At the r²SCAN level, CrSbS (space group P2_13) shows a density of 5.67 g/cm³, an energy above competing phases of 140 meV/atom and a cohesive energy of 3.47 eV/atom. At the r2SCAN+rVV10 level, C20Sb3O2F5 (space group P1) shows a density of 3.05 g/cm³, an energy above competing phases of 40 meV/atom and a cohesive energy of 6.44 eV/atom. According to r²SCAN, Rb3Mn4F12 (space group Im-3m) has a density of 4.11 g/cm³, an energy above competing phases of 7 meV/atom, a cohesive energy of 4.34 eV/atom and a states at Fermi level of 0.16 per eV per atom. According to r²SCAN, ScMg2Zr2 (space group I4/mmm) has a density of 3.94 g/cm³, a cohesive energy of 3.77 eV/atom and a states at Fermi level of 0.80 per eV per atom. According to r2SCAN+rVV10, Li3GdF6 (space group P4/nmm) has a density of 4.73 g/cm³ and a cohesive energy of 5.08 eV/atom. According to r²SCAN, GdCu2 (space group Imma) has a density of 8.77 g/cm³ and a cohesive energy of 4.14 eV/atom. At the PBE level, LiLaTe (space group P6_3/mmc) shows a density of 5.96 g/cm³, an energy above competing phases of 27 meV/atom, a cohesive energy of 3.79 eV/atom and a states at Fermi level of 0.44 per eV per atom. According to r²SCAN, RbAg2VO4 (space group I-42m) has a density of 5.46 g/cm³ and a cohesive energy of 4.45 eV/atom. At the PBE level, BaYCuS3 (space group Cmcm) shows a density of 4.58 g/cm³, an energy above competing phases of -71 meV/atom and a cohesive energy of 4.87 eV/atom. Measurements on CdF2 (Fm-3m) find a density of 6.33 g/cm³ (298 K) and a cohesive energy of 3.32 eV per atom (heats of formation). According to r²SCAN, fluorite CdF2 (space group Fm-3m) has a density of 6.39 g/cm³, an energy above competing phases of -675 meV/atom and a cohesive energy of 3.44 eV/atom. According to r²SCAN, TlAuI2 (space group I4_1/amd) has a density of 7.02 g/cm³, an energy above competing phases of 107 meV/atom and a cohesive energy of 2.31 eV/atom. According to PBE, BaIn2O4 (space group Fd-3m) has a density of 6.16 g/cm³, an energy above competing phases of 27 meV/atom and a cohesive energy of 4.56 eV/atom. According to r2SCAN+D4, Lu2I2Br (space group C2/m) has a density of 6.96 g/cm³ and an energy above competing phases of 69 meV/atom. According to r²SCAN, PbBr6 (space group C2/m) has a density of 4.60 g/cm³ and a cohesive energy of 1.93 eV/atom. At the r2SCAN+rVV10 level, Tl3BSe3 (space group P21/m) shows a density of 7.53 g/cm³, an energy above competing phases of -7 meV/atom and a cohesive energy of 3.45 eV/atom. According to r2SCAN+U, calcium fluorotitanate (space group R-3) has a density of 2.54 g/cm³ and an energy above competing phases of -54 meV/atom. According to r²SCAN, schafarzikite-type zinc antimonite has a density of 5.69 g/cm³, an energy above competing phases of -8 meV/atom and a cohesive energy of 4.04 eV/atom. At the r²SCAN level, Sr2SnB6S12 (space group Cc) shows a density of 2.60 g/cm³ and a cohesive energy of 4.66 eV/atom. According to r²SCAN, Cm3NiPd2 (space group Cmcm) has a density of 12.60 g/cm³, an energy above competing phases of 6 meV/atom, a cohesive energy of 4.67 eV/atom and a states at Fermi level of 0.59 per eV per atom. According to r²SCAN, BaHf2VN5 (space group Immm) has a density of 9.12 g/cm³, an energy above competing phases of 162 meV/atom, a cohesive energy of 6.21 eV/atom and a states at Fermi level of 0.09 per eV per atom. When ZnSb (Pbca) is measured, the density is 6.38 g/cm³. At the r2SCAN+rVV10 level, orthorhombic ZnSb (space group Pbca) shows a density of 6.46 g/cm³, an energy above competing phases of -13 meV/atom and a cohesive energy of 2.29 eV/atom. At the r²SCAN level, Lu2TiAl3 (space group R-3m) shows a density of 6.67 g/cm³, an energy above competing phases of -38 meV/atom, a cohesive energy of 4.50 eV/atom and a states at Fermi level of 0.53 per eV per atom. According to r²SCAN, Ga3P4H3 (space group R3m) has a density of 3.30 g/cm³ and a cohesive energy of 3.16 eV/atom. According to r²SCAN, PdSnF8 (space group C2/c) has a density of 4.67 g/cm³, an energy above competing phases of 19 meV/atom and a cohesive energy of 3.41 eV/atom.